{"formula": "orthorhombic LiHS·H₂O", "sg": "Pmn2₁", "xc": "optB86b-vdW", "total magnetic moment per formula unit [μB]": 0.00}
{"formula": "hexagonal potassium barium silicide (K₃BaSi₈)", "sg": "P6/mmm", "xc": "r²SCAN", "net magnetic moment [μB per formula unit]": 0.00}
{"formula": "Cu3(SeO3)2Cl2", "sg": "P-1", "xc": "r2SCAN+U", "magnetic moment [μB/formula unit]": 0.00}
{"formula": "orthorhombic lanthanum iodide (LaI₃)", "sg": "Cmcm", "xc": "GGA-PBEsol", "net moment [μB/formula unit]": 0.00}
{"formula": "monoclinic Mn-Co-Ga compound Mn₂Co₄Ga", "sg": "P2₁/m", "xc": "r²SCAN", "total spin moment [μB per formula unit]": 13.73}
{"formula": "orthorhombic Th-Hf-Pt-Sn compound Th₂HfPt₃Sn₃", "sg": "Imm2", "xc": "r²SCAN", "net moment per formula unit [μB]": 0.00}
{"formula": "tetragonal Pt-Pd-Fe compound PtPdFe₃", "sg": "I4mm", "xc": "GGA-PBEsol", "remark": "another spin order may be lower", "net moment m per formula unit [μ_B]": 8.61}
{"formula": "tetragonal Ti-Co compound Ti₅Co₃", "sg": "P4/mmm", "xc": "r²SCAN", "net moment per formula unit [μB]": 1.93}